Task: estimate the PBEsol+DMFT result for Hf2Ni intermetallic (space group I4/mcm, #140).
Answer: Sommerfeld parameter γ 6.144 mJ/(mol K²)

Task: estimate the PBEsol+DMFT result for Ti7Rh intermetallic (space group Immm, #71).
Answer: Sommerfeld parameter γ 34.368 mJ/(mol K²)

Q: What does r²SCAN give for TaCr3Pt12 intermetallic (space group P4/mmm, #123)?
A: The E_above_hull is 10 meV per atom, the atomization energy per atom is 5.86 eV/atom, the total density of states (TDOS) at EF is 1.05 per eV per atom, the bare linear specific-heat coefficient γb is 39.4 mJ/(mol K²), the mass per unit volume is 18.47 g/cm³ and the E_form (SOC) is -0.436 eV/atom.

Q: What does PBEsol+DMFT give for the (001) surface plane of Co2Al3 intermetallic (space group I4/mmm, #139) (14.1 Å thin film)?
A: The Sommerfeld parameter γ is 21.685 mJ/(mol K²).